First-principles data

At the r2SCAN, intrinsic part, bands filled at 300 K level, Zr$_{3}$O (R-3c) (remark: two meshes differ by 10) shows a r²SCAN intrinsic SHC for a spin current polarized along its flow direction of 6 ħ/e S/cm.

According to r2SCAN, intrinsic part, bands filled at 300 K, Pt2Bi3Sb (P21) has a r²SCAN intrinsic SHC for a spin current polarized along its flow direction of 216 ħ/e S/cm and a spin-Hall conductivity (SHC) at the r²SCAN level of 359 ħ/e S/cm.